First-principles data

* Sr2Rh2As2N (space group C2/m): r2SCAN energy above hull (E_hull) 81 meV atom⁻¹, cohesive energy (E_coh) 4.38 eV/atom, electronic DOS g(E_F) 0.71 per eV per atom, unenhanced Sommerfeld coefficient γ 11.62 mJ/(mol K²), density 6.49 g/cm^3
* In3Co2Zr3 (space group P-62m): r2SCAN energy above hull (E_hull) 0.0 meV atom⁻¹, cohesive energy (E_coh) 4.61 eV/atom, electronic DOS g(E_F) 0.50 per eV per atom, unenhanced Sommerfeld coefficient γ 9.44 mJ/(mol K²), density 8.01 g/cm^3
* InPtMg6 (space group R-3m): r2SCAN energy above hull (E_hull) 73 meV atom⁻¹, cohesive energy (E_coh) 2.59 eV/atom, electronic DOS g(E_F) 0.29 per eV per atom, unenhanced Sommerfeld coefficient γ 5.44 mJ/(mol K²), density 4.87 g/cm^3, formation energy with SOC -0.285 eV/atom
* ZnIr5Ti6 (space group C2/m): r2SCAN energy above hull (E_hull) 3 meV atom⁻¹, cohesive energy (E_coh) 6.28 eV/atom, electronic DOS g(E_F) 0.42 per eV per atom, unenhanced Sommerfeld coefficient γ 11.8 mJ/(mol K²), density 12.17 g/cm^3, formation energy with SOC -0.844 eV/atom
* Mg2NiIr3Si4 (space group P-4m2): r2SCAN energy above hull (E_hull) 54 meV atom⁻¹, cohesive energy (E_coh) 5.47 eV/atom, electronic DOS g(E_F) 0.37 per eV per atom, unenhanced Sommerfeld coefficient γ 8.8 mJ/(mol K²), density 8.74 g/cm^3, formation energy with SOC -0.646 eV/atom
* Pt3RhY2Ge4 (space group P-4m2): r2SCAN energy above hull (E_hull) 17 meV atom⁻¹, cohesive energy (E_coh) 5.58 eV/atom, electronic DOS g(E_F) 0.49 per eV per atom, unenhanced Sommerfeld coefficient γ 11.5 mJ/(mol K²), density 10.62 g/cm^3, formation energy with SOC -0.943 eV/atom
* Sc3CuN (space group Pm-3m): r2SCAN energy above hull (E_hull) 80 meV atom⁻¹, cohesive energy (E_coh) 5.07 eV/atom, electronic DOS g(E_F) 0.67 per eV per atom, unenhanced Sommerfeld coefficient γ 7.90 mJ/(mol K²), density 4.24 g/cm^3
* GaLa10Si5 (space group C2): r2SCAN energy above hull (E_hull) 0.0 meV atom⁻¹, cohesive energy (E_coh) 4.75 eV/atom, electronic DOS g(E_F) 0.78 per eV per atom, unenhanced Sommerfeld coefficient γ 29.4 mJ/(mol K²), density 5.78 g/cm^3
* CsCl-type RhMg (space group Pm-3m): r2SCAN energy above hull (E_hull) 0.0 meV atom⁻¹, cohesive energy (E_coh) 4.04 eV/atom, electronic DOS g(E_F) 0.45 per eV per atom, unenhanced Sommerfeld coefficient γ 2.12 mJ/(mol K²), density 7.16 g/cm^3
* Bi3Ti3Hf (space group R-3): r2SCAN energy above hull (E_hull) 68 meV atom⁻¹, cohesive energy (E_coh) 4.08 eV/atom, electronic DOS g(E_F) 0.44 per eV per atom, unenhanced Sommerfeld coefficient γ 7.35 mJ/(mol K²), density 9.31 g/cm^3, formation energy with SOC -0.155 eV/atom
* AuPtAgO4 (space group Imma): r2SCAN energy above hull (E_hull) 97 meV atom⁻¹, cohesive energy (E_coh) 3.63 eV/atom, electronic DOS g(E_F) 0.29 per eV per atom, unenhanced Sommerfeld coefficient γ 4.69 mJ/(mol K²), density 9.82 g/cm^3, formation energy with SOC -0.320 eV/atom
* Ti4MgSe8 (space group R-3m): r2SCAN energy above hull (E_hull) 20 meV atom⁻¹, cohesive energy (E_coh) 4.46 eV/atom, electronic DOS g(E_F) 0.47 per eV per atom, unenhanced Sommerfeld coefficient γ 14.6 mJ/(mol K²), density 4.84 g/cm^3
* VS2F5 (space group P1): r2SCAN+U+rVV10 energy above hull (E_hull) 137 meV atom⁻¹, electronic DOS g(E_F) 0.40 per eV per atom, unenhanced Sommerfeld coefficient γ 7.60 mJ/(mol K²), density 2.74 g/cm^3
* IrNi14Co (space group Amm2): r2SCAN energy above hull (E_hull) 22 meV atom⁻¹, cohesive energy (E_coh) 4.80 eV/atom, electronic DOS g(E_F) 1.12 per eV per atom, unenhanced Sommerfeld coefficient γ 42.1 mJ/(mol K²), density 10.25 g/cm^3, formation energy with SOC 0.014 eV/atom
* Ag2Mg3Sr (space group P6/mmm): r2SCAN energy above hull (E_hull) 0.0 meV atom⁻¹, cohesive energy (E_coh) 2.32 eV/atom, electronic DOS g(E_F) 0.44 per eV per atom, unenhanced Sommerfeld coefficient γ 6.18 mJ/(mol K²), density 4.31 g/cm^3
* AlLa6Se5 (space group C2/m): r2SCAN+rVV10 energy above hull (E_hull) 33 meV atom⁻¹, cohesive energy (E_coh) 5.49 eV/atom, electronic DOS g(E_F) 0.46 per eV per atom, unenhanced Sommerfeld coefficient γ 13.0 mJ/(mol K²), density 5.98 g/cm^3
* CaSrN (space group R3m): r2SCAN+rVV10 energy above hull (E_hull) 19 meV atom⁻¹, cohesive energy (E_coh) 3.79 eV/atom, electronic DOS g(E_F) 0.28 per eV per atom, unenhanced Sommerfeld coefficient γ 1.95 mJ/(mol K²), density 2.98 g/cm^3
* AuTi3H3 (space group Pm-3n): r2SCAN energy above hull (E_hull) 0.0 meV atom⁻¹, cohesive energy (E_coh) 4.01 eV/atom, electronic DOS g(E_F) 0.34 per eV per atom, unenhanced Sommerfeld coefficient γ 5.67 mJ/(mol K²), density 7.80 g/cm^3, formation energy with SOC -0.523 eV/atom
* GaCoFeNb (space group F-43m): r2SCAN energy above hull (E_hull) 86 meV atom⁻¹, cohesive energy (E_coh) 4.90 eV/atom, electronic DOS g(E_F) 0.32 per eV per atom, unenhanced Sommerfeld coefficient γ 3.04 mJ/(mol K²), density 8.73 g/cm^3
* AlTiSc2O (space group P4/mmm): r2SCAN energy above hull (E_hull) 78 meV atom⁻¹, cohesive energy (E_coh) 5.30 eV/atom, electronic DOS g(E_F) 0.29 per eV per atom, unenhanced Sommerfeld coefficient γ 3.40 mJ/(mol K²), density 3.78 g/cm^3
* Al4ZnTi4 (space group I4/mmm): r2SCAN energy above hull (E_hull) 64 meV atom⁻¹, cohesive energy (E_coh) 4.20 eV/atom, electronic DOS g(E_F) 0.71 per eV per atom, unenhanced Sommerfeld coefficient γ 15.12 mJ/(mol K²), density 4.24 g/cm^3
* Co4YBaP4 (space group P4/mmm): r2SCAN energy above hull (E_hull) 15 meV atom⁻¹, cohesive energy (E_coh) 4.79 eV/atom, electronic DOS g(E_F) 0.45 per eV per atom, unenhanced Sommerfeld coefficient γ 10.5 mJ/(mol K²), density 6.12 g/cm^3
* Ti5AuN4 (space group R-3m): r2SCAN energy above hull (E_hull) 30 meV atom⁻¹, cohesive energy (E_coh) 6.25 eV/atom, electronic DOS g(E_F) 0.61 per eV per atom, unenhanced Sommerfeld coefficient γ 14.5 mJ/(mol K²), density 7.41 g/cm^3, formation energy with SOC -1.652 eV/atom
* RhFe2Hf3 (space group P4/mmm): r2SCAN energy above hull (E_hull) 32 meV atom⁻¹, cohesive energy (E_coh) 6.06 eV/atom, electronic DOS g(E_F) 0.45 per eV per atom, unenhanced Sommerfeld coefficient γ 6.30 mJ/(mol K²), density 12.87 g/cm^3, formation energy with SOC -0.426 eV/atom
* GaY4Se2S (space group P2/m): r2SCAN energy above hull (E_hull) 22 meV atom⁻¹, cohesive energy (E_coh) 5.21 eV/atom, electronic DOS g(E_F) 0.39 per eV per atom, unenhanced Sommerfeld coefficient γ 7.28 mJ/(mol K²), density 5.35 g/cm^3
* Ta2Mn3Ni (space group R-3m): r2SCAN energy above hull (E_hull) 63 meV atom⁻¹, cohesive energy (E_coh) 5.16 eV/atom, electronic DOS g(E_F) 0.88 per eV per atom, unenhanced Sommerfeld coefficient γ 12.42 mJ/(mol K²), density 11.61 g/cm^3, formation energy with SOC -0.126 eV/atom
* Au10AgSr (space group Pmmm): r2SCAN energy above hull (E_hull) 41 meV atom⁻¹, cohesive energy (E_coh) 3.46 eV/atom, electronic DOS g(E_F) 0.24 per eV per atom, unenhanced Sommerfeld coefficient γ 6.8 mJ/(mol K²), density 14.58 g/cm^3, formation energy with SOC -0.227 eV/atom
* Ni3Co (space group Cmmm): r2SCAN energy above hull (E_hull) 19 meV atom⁻¹, cohesive energy (E_coh) 4.67 eV/atom, electronic DOS g(E_F) 0.98 per eV per atom, unenhanced Sommerfeld coefficient γ 9.24 mJ/(mol K²), density 9.22 g/cm^3
* IrNiZrHf (space group F-43m): r2SCAN energy above hull (E_hull) 82 meV atom⁻¹, cohesive energy (E_coh) 6.63 eV/atom, electronic DOS g(E_F) 0.79 per eV per atom, unenhanced Sommerfeld coefficient γ 7.44 mJ/(mol K²), density 12.76 g/cm^3, formation energy with SOC -0.680 eV/atom
* Ga4AuIr3Ca2 (space group P-4m2): r2SCAN energy above hull (E_hull) 29 meV atom⁻¹, cohesive energy (E_coh) 4.67 eV/atom, electronic DOS g(E_F) 0.37 per eV per atom, unenhanced Sommerfeld coefficient γ 8.8 mJ/(mol K²), density 10.21 g/cm^3, formation energy with SOC -0.625 eV/atom
* Sn2NiY6 (space group P-62m): r2SCAN energy above hull (E_hull) 41 meV atom⁻¹, cohesive energy (E_coh) 4.55 eV/atom, electronic DOS g(E_F) 0.62 per eV per atom, unenhanced Sommerfeld coefficient γ 13.14 mJ/(mol K²), density 5.58 g/cm^3, formation energy with SOC -0.566 eV/atom
* Sc3Ir2Zn (space group P4/mmm): r2SCAN energy above hull (E_hull) 3 meV atom⁻¹, cohesive energy (E_coh) 5.54 eV/atom, electronic DOS g(E_F) 0.28 per eV per atom, unenhanced Sommerfeld coefficient γ 4.02 mJ/(mol K²), density 9.42 g/cm^3, formation energy with SOC -0.892 eV/atom